Calculated properties

## junction between InAs₁₋ₓSbₓ (x = 0.5625) and InₓGa₁₋ₓSb (x = 0.8125) on a (001) InP₀.₄₃₇₅Sb₀.₅₆₂₅ substrate
HSE06+SOC results
remark: a layer has next to no gap
barrier height for electrons going from InAs₀.₄₃₇₅Sb₀.₅₆₂₅ to In₀.₈₁₂₅Ga₀.₁₈₇₅Sb: 0.386 eV
barrier height for holes going from InAs₀.₄₃₇₅Sb₀.₅₆₂₅ to In₀.₈₁₂₅Ga₀.₁₈₇₅Sb: -0.275 eV
computed band gap Eg of InAs₀.₄₃₇₅Sb₀.₅₆₂₅: 0.021 eV
computed band gap Eg of In₀.₈₁₂₅Ga₀.₁₈₇₅Sb: 0.131 eV

## TiNi₁₂Al₃ (space group P4/mmm, #123)
DFT (r2SCAN) results
E_f: -0.44 eV per atom

## Sr₃Cu₂Zn₂As₄ (space group P3̄m1, #164), +1.2% biaxial strain parallel to (0001)
DFT (r2SCAN) results
lattice parameter a: 4.290 Å
lattice constant c: 15.72 Å
mass density: 5.438 g/cm³
average nearest-neighbor distance: 2.708 Å
minimum distance from Zn to its nearest neighbors: 2.575 Å
longest Zn–neighbour distance in the first coordination sphere: 2.579 Å

## LaSbS₂Br₂ (space group P2₁/c, #14)
r²SCAN+rVV10 results
compression modulus: 26 GPa